Formula	Symmetry	Method	B0 [GPa]
Ag3 Ge2 P6 Si3	I-43m	r2SCAN meta-GGA	81